| compound | space group | functional | result | measured |
|---|---|---|---|---|
| B2O3-II | - | DFT (PBE) | ρ 3.02 g/cm³; cohesive energy E_c 6.71 eV per atom | density 3.11 g/cm³ (B2O3-II); B2O3 (phase not stated): cohesive energy 6.18 eV per atom |
| NbAgF6 | R-3 | r2SCAN+U | ρ 4.06 g/cm³ | - |
| half-Heusler IrHfAs | - | r2SCAN+rVV10 | ρ 13.17 g/cm³; E_compound − E_competing phases -22 meV per atom; cohesive energy E_c 6.77 eV per atom; total density of states (TDOS) at E_F 0.004 per eV per atom | - |
| P2-type Mg2K2TeO6 | - | r2SCAN+rVV10 | ρ 3.94 g/cm³; E_compound − E_competing phases 15 meV per atom; cohesive energy E_c 4.42 eV per atom | - |
| rock-salt CsF | Fm-3m | r2SCAN+rVV10 | ρ 4.79 g/cm³; E_compound − E_competing phases -359 meV per atom; cohesive energy E_c 3.75 eV per atom | density 4.627 g/cm³ (NaCl structure), cohesive energy 169 kcal/mol (six-coordinate structure) |
| MgCaO2 | R-3m | r2SCAN meta-GGA | ρ 3.48 g/cm³; cohesive energy E_c 5.37 eV per atom | - |
| paraelectric hexagonal ScMnO3 | - | r2SCAN+U | ρ 4.42 g/cm³; E_compound − E_competing phases 38 meV per atom | ScMnO3 (P63cm): density 4350 kg/m³ |
| SnSb2 | P-3m1 | r2SCAN meta-GGA | ρ 6.91 g/cm³; cohesive energy E_c 2.72 eV per atom; total density of states (TDOS) at E_F 0.51 per eV per atom | - |
| hexagonal La2O2S | - | DFT (PBE) | ρ 5.69 g/cm³; E_compound − E_competing phases -107 meV per atom; cohesive energy E_c 6.71 eV per atom | density 5.81 g/cm³ (hexagonal) |
| SnNbTa | P3_112 | r2SCAN meta-GGA | ρ 11.33 g/cm³; E_compound − E_competing phases 52 meV per atom; cohesive energy E_c 5.93 eV per atom; total density of states (TDOS) at E_F 0.38 per eV per atom | - |
| PbBaNa2 | Pmmn | r2SCAN+rVV10 | ρ 4.49 g/cm³; E_compound − E_competing phases -9 meV per atom; cohesive energy E_c 2.31 eV per atom; total density of states (TDOS) at E_F 0.03 per eV per atom | - |
| Co3Pt | I4/mmm | r2SCAN meta-GGA | ρ 12.71 g/cm³; cohesive energy E_c 5.03 eV per atom; total density of states (TDOS) at E_F 0.796 per eV per atom | - |
| CrCaRbF5 | Pmmm | r2SCAN+U+rVV10 | ρ 2.95 g/cm³; E_compound − E_competing phases 139 meV per atom | - |
| PbNiAc | P-6m2 | r2SCAN meta-GGA | ρ 10.00 g/cm³; E_compound − E_competing phases 105 meV per atom; cohesive energy E_c 4.07 eV per atom; total density of states (TDOS) at E_F 1.02 per eV per atom | - |
| BiPO4 | I4_1/amd | r2SCAN meta-GGA | ρ 6.43 g/cm³; E_compound − E_competing phases 31 meV per atom; cohesive energy E_c 4.87 eV per atom | BiPO4 (P21/m): density 6.323 g/cm³ |
| La2Yb3Br12 | P-3 | DFT (PBE) | ρ 5.69 g/cm³; E_compound − E_competing phases 61 meV per atom; cohesive energy E_c 3.68 eV per atom | - |
| In2CdCs | Cmcm | r2SCAN+rVV10 | ρ 5.09 g/cm³; E_compound − E_competing phases 169 meV per atom; cohesive energy E_c 1.92 eV per atom; total density of states (TDOS) at E_F 0.50 per eV per atom | - |
| Cs2Po | Pnma | r2SCAN+rVV10 | ρ 5.16 g/cm³; E_compound − E_competing phases -132 meV per atom; cohesive energy E_c 2.47 eV per atom | - |
| SnIBr | Pnma | r2SCAN+rVV10 | ρ 5.27 g/cm³; E_compound − E_competing phases -12 meV per atom; cohesive energy E_c 2.82 eV per atom | - |
| SiP2O7 | P6_3/m | r2SCAN meta-GGA | ρ 2.89 g/cm³; E_compound − E_competing phases 6 meV per atom; cohesive energy E_c 5.63 eV per atom | SiP2O7 (AIII, monoclinic, P21/c): density 3.046 g/cm³ (single crystal, X-ray density, X-ray diffraction) |
| Sn3Se2S4 | P-3m1 | r2SCAN meta-GGA | ρ 4.58 g/cm³; E_compound − E_competing phases 12 meV per atom; cohesive energy E_c 3.42 eV per atom | - |
| Ti3La2Na2O10 | I4/mmm | r2SCAN meta-GGA | ρ 4.94 g/cm³; E_compound − E_competing phases 3 meV per atom; cohesive energy E_c 6.38 eV per atom | - |
| Li6PdBr6Cl2 | I4/mmm | r2SCAN meta-GGA | ρ 3.68 g/cm³; E_compound − E_competing phases 43 meV per atom; cohesive energy E_c 3.13 eV per atom | - |
| FeW6P2 | P-4m2 | r2SCAN meta-GGA | ρ 15.31 g/cm³; E_compound − E_competing phases 67 meV per atom; cohesive energy E_c 6.71 eV per atom; total density of states (TDOS) at E_F 0.46 per eV per atom | - |